DFT results

When the 193Ir Mössbauer spectrum of Y2Ir3CuSi4 [P-4m2] is calculated with r²SCAN, the mean isomer shift against Ir metal is 1.12 mm/s.

When the 193Ir Mössbauer effect in Y2Sc5Ir3 [Cmc21, no. 36] is calculated with r²SCAN, the mean isomer shift against Ir metal is 2.32 mm/s.

When the 193Ir Mössbauer effect in Ru2Ir3 [P21/m, no. 11] is calculated with r²SCAN, the mean isomer shift against Ir metal is 0.39 mm/s.

We ran r²SCAN on the 193Ir Mössbauer effect in YIr2Al4 [Pnma, no. 62] and found that its mean isomer shift against Ir metal is 1.20 mm/s.